[r2SCAN+rVV10 with HSE06 band edges] orthorhombic CuHg2AlTe4 (Pmn21), H interstitial defect (H_i), Δμ at the growth limit of lowest defect ΔHf: formation energy at the VBM for charge state +1 = 1.24 eV, formation energy at the VBM for charge state -1 = 2.24 eV
[r2SCAN with HSE06 band edges] beta-gallium(III) oxide (C2/m), vacancy on the Ga sublattice (V_Ga), most favourable growth environment for this defect, position 4i, (x, y, z) = (0.09, 0, 0.29) (remark: further charges may be stable): formation energy at the VBM for charge state +3 = 2.42 eV, formation energy at the VBM for charge state +2 = 3.02 eV, formation energy at the VBM for charge state +1 = 4.25 eV, formation energy at the VBM for charge state 0 = 6.09 eV, formation energy at the VBM for charge state -1 = 7.98 eV, formation energy at the VBM for charge state -2 = 9.62 eV
[r2SCAN with HSE06 band edges] orthorhombic Ba4B2ON4 (Cmce), vacancy on the B sublattice (V_B), Δμ at the growth limit of lowest defect ΔHf: formation energy at the VBM for charge state -3 = 10.39 eV
[r2SCAN with HSE06 band edges] orthorhombic Zn3BeO4 (Pmn21), vacancy on the Be sublattice (V_Be), Δμ at the growth limit of lowest defect ΔHf: formation energy at the VBM for charge state +3 = 3.67 eV, formation energy at the VBM for charge state +2 = 3.74 eV, formation energy at the VBM for charge state +1 = 4.39 eV, formation energy at the VBM for charge state -1 = 5.72 eV, formation energy at the VBM for charge state -2 = 7.73 eV
[r2SCAN with HSE06 band edges] orthorhombic Mg3MoN4 (Pmn21), antisite Mo on the N sublattice (Mo_N), 2a site at x = 0, y = 0.83, z = 0.14, in equilibrium with the competing phases the host would decompose into (remark: further charges may be stable): formation energy at the VBM for charge state +2 = 2.98 eV, formation energy at the VBM for charge state +1 = 5.54 eV, formation energy at the VBM for charge state 0 = 8.47 eV, formation energy at the VBM for charge state -1 = 12.00 eV, formation energy at the VBM for charge state -2 = 16.00 eV, formation energy at the VBM for charge state -3 = 20.34 eV
[r2SCAN with HSE06 band edges] monoclinic Be2Si2As3P (C2), Mn on the Be site (Mn_Be), Δμ at the growth limit of lowest defect ΔHf (remark: further charges may be stable): formation energy at the VBM for charge state -1 = 2.54 eV
[r2SCAN with HSE06 band edges] HoTaO4 (C2/c), Ta on Ho's site, in the growth that favours it most (remark: further charges may be stable): formation energy at the VBM for charge state +2 = -6.87 eV, formation energy at the VBM for charge state +1 = -2.90 eV, formation energy at the VBM for charge state 0 = 2.01 eV, formation energy at the VBM for charge state -1 = 7.18 eV, formation energy at the VBM for charge state -3 = 18.51 eV, formation energy at the VBM for charge state -4 = 23.76 eV
[r2SCAN with HSE06 band edges] monoclinic SbO2F (Cc), Si on the Sb site (Si_Sb), in equilibrium with the host's decomposition products: formation energy at the VBM for charge state 0 = 2.99 eV, formation energy at the VBM for charge state -1 = 4.33 eV
[r2SCAN with HSE06 band edges] monoclinic RuPS (P21/c), H interstitial defect (H_i), Δμ at the growth limit of lowest defect ΔHf: formation energy at the VBM for charge state +1 = 0.92 eV, formation energy at the VBM for charge state 0 = 1.99 eV, formation energy at the VBM for charge state -1 = 3.16 eV
[r2SCAN with HSE06 band edges] berlinite (aluminium phosphate), vacancy on the O sublattice (V_O), 6c site (0.12, 0.71, 0.27), most favorable growth conditions for this defect (remark: further charges may be stable): formation energy at the VBM for charge state +1 = -0.15 eV, formation energy at the VBM for charge state 0 = 1.54 eV
[r2SCAN with HSE06 band edges] orthorhombic copper germanium sulfide (Imm2), antisite S on the Ge sublattice (S_Ge), Δμ at the growth limit of lowest defect ΔHf: formation energy at the VBM for charge state -2 = 4.21 eV
[r2SCAN with HSE06 band edges] orthorhombic cesium hydroxide (Pnma), C on the O site (C_O), Δμ at the growth limit of lowest defect ΔHf (remark: further charges may be stable): formation energy at the VBM for charge state +3 = -3.75 eV, formation energy at the VBM for charge state +2 = -2.35 eV, formation energy at the VBM for charge state +1 = 0.84 eV, formation energy at the VBM for charge state 0 = 4.46 eV, formation energy at the VBM for charge state -1 = 8.66 eV, formation energy at the VBM for charge state -2 = 14.11 eV
[r2SCAN with HSE06 band edges] hexagonal CaIn2P2 (P63/mmc), vacancy on the In sublattice (V_In), Δμ at the growth limit of lowest defect ΔHf: formation energy at the VBM for charge state -3 = 2.95 eV
[r2SCAN with HSE06 band edges] tetragonal SrCu2O2 (I41/amd), vacancy on the O sublattice (V_O), Δμ at the growth limit of lowest defect ΔHf (remark: further charges may be stable): formation energy at the VBM for charge state +2 = 1.07 eV, formation energy at the VBM for charge state +1 = 1.62 eV, formation energy at the VBM for charge state 0 = 2.59 eV, formation energy at the VBM for charge state -1 = 5.76 eV, formation energy at the VBM for charge state -2 = 8.87 eV, formation energy at the VBM for charge state -3 = 12.24 eV
[r2SCAN with HSE06 band edges] rhombohedral Li4TaNb3O12 (R3), Ti on the Ta site (Ti_Ta), Δμ at the growth limit of lowest defect ΔHf: formation energy at the VBM for charge state 0 = 1.92 eV, formation energy at the VBM for charge state -1 = 2.98 eV
[r2SCAN+rVV10 with HSE06 band edges] beta-tellurium dioxide (Pbca), vacancy on the O sublattice (V_O), 8c site (0.21, 0.08, 0.67), most favorable growth conditions for this defect (remark: further charges may be stable): formation energy at the VBM for charge state +2 = -1.79 eV, formation energy at the VBM for charge state +1 = -0.12 eV, formation energy at the VBM for charge state 0 = 1.27 eV
[r2SCAN with HSE06 band edges] anatase TiO2 (I41/amd), Li on Ti's site, in the growth that favours it most: formation energy at the VBM for charge state +2 = 2.83 eV, formation energy at the VBM for charge state 0 = 4.47 eV, formation energy at the VBM for charge state -3 = 8.42 eV
[r2SCAN with HSE06 band edges] orthorhombic perovskite yttrium scandate, Zr on the Y site (Zr_Y), Δμ at the growth limit of lowest defect ΔHf: formation energy at the VBM for charge state +1 = -3.67 eV, formation energy at the VBM for charge state 0 = 1.38 eV, formation energy at the VBM for charge state -1 = 6.70 eV, formation energy at the VBM for charge state -2 = 12.35 eV, formation energy at the VBM for charge state -3 = 18.20 eV
[r2SCAN with HSE06 band edges] α-quartz silica, Au interstitial defect (Au_i), Δμ at the growth limit of lowest defect ΔHf (remark: further charges may be stable): formation energy at the VBM for charge state +2 = -0.48 eV, formation energy at the VBM for charge state +1 = 0.32 eV, formation energy at the VBM for charge state 0 = 5.29 eV, formation energy at the VBM for charge state -1 = 10.18 eV
[r2SCAN with HSE06 band edges] α-silicon nitride, Al interstitial defect (Al_i), Δμ at the growth limit of lowest defect ΔHf: formation energy at the VBM for charge state +3 = -2.39 eV, formation energy at the VBM for charge state +2 = -0.52 eV
[r2SCAN with HSE06 band edges] enargite-type Cu3SbS4, Cu interstitial (Cu_i), Δμ at the growth limit of lowest defect ΔHf (remark: further charges may be stable): formation energy at the VBM for charge state +1 = 2.42 eV
[r2SCAN with HSE06 band edges] orthorhombic CaB4S7 (Pmn21), vacancy on the B sublattice (V_B), Wyckoff site 4b, x = 0.25, y = 0.17, z = 0.39, growth conditions minimizing the defect formation energy (remark: further charges may be stable): formation energy at the VBM for charge state -3 = 6.86 eV
[r2SCAN+rVV10 with HSE06 band edges] monoclinic BiSb7Te12 (C2/m), Sn on the Sb site (Sn_Sb), 8j position, fractional coordinates 0.15, 0.38, 0.19, at the defect's most favourable allowed chemical potentials: formation energy at the VBM for charge state 0 = 0.05 eV, formation energy at the VBM for charge state -1 = 0.05 eV
[r2SCAN with HSE06 band edges] orthorhombic indium titanate (Pnma), vacancy on the In sublattice (V_In), 4c site (0.1, 0.25, 0.08), most favorable growth conditions for this defect (remark: further charges may be stable): formation energy at the VBM for charge state +3 = 1.55 eV, formation energy at the VBM for charge state +2 = 2.24 eV, formation energy at the VBM for charge state +1 = 3.61 eV, formation energy at the VBM for charge state 0 = 5.32 eV, formation energy at the VBM for charge state -1 = 6.49 eV, formation energy at the VBM for charge state -3 = 10.12 eV